First-principles data

1. monoclinic barium pyrovanadate (Ba2V2O7) [C2/m]: r2SCAN meta-GGA bulk modulus −V(∂P/∂V) 40.8 GPa
2. rhombohedral Cu4GeP10 [R3m]: r2SCAN meta-GGA bulk modulus −V(∂P/∂V) 57.0 GPa